Computed values

compound; space group; method; remark; magnetic moment per formula unit [μB]
BaCoCu2; #166; r2SCAN+rVV10; another spin order may be lower; 2.12
half-Heusler TiCoSb; -; r2SCAN meta-GGA; -; 0.00
Sr4Ru2TaWO12; #2; r2SCAN meta-GGA; -; 1.0
VReCl6; #157; r2SCAN+U+rVV10; -; 0.00
NaMn4P3; #107; r2SCAN meta-GGA; -; 0.00
Dy4InSe3; #139; r2SCAN+rVV10; 4f moments left out; 0.00
CrIr3; #221; MS2; -; 1.31
brucite Mg(OH)2; #164; r2SCAN+rVV10; -; 0.00
CuVO2; #166; r2SCAN meta-GGA; -; 0.00
Rb4NiO4; C2/m; r2SCAN meta-GGA; another spin order may be lower; 2.00
Ti4InAlN2; #164; r2SCAN meta-GGA; -; 0.00
Rb2LiAgCl6; #139; r2SCAN+rVV10; -; 0.00
LiCd2AlTe4; #31; r2SCAN+rVV10; -; 0.00
NaMgAl3N4; #2; HSE06 hybrid DFT; -; 0.00
NdHgPO; R-3m; GGA-PBEsol; another spin order may be lower; 3.01
Mg2BN2(N3); #166; r2SCAN meta-GGA; -; 0.00
sulvanite Cu3NbSe4; #215; r2SCANh; -; 0.00
CsBa3GeCl3; #47; HSEsol; -; 0.00
K3ReF8; P63mc; r2SCAN meta-GGA; -; 0.00
Na2Li2SeS; P-6m2; r2SCAN+rVV10; -; 0.00
PrNi4Sn2; #140; r2SCAN meta-GGA; 4f moments left out; 0.00
SrCaSi2F12; #166; r2SCAN meta-GGA; -; 0.00
MgSb2I2; R3m; HSE06+D3; -; 0.00
HfTiN2; #141; r2SCAN meta-GGA; -; 0.00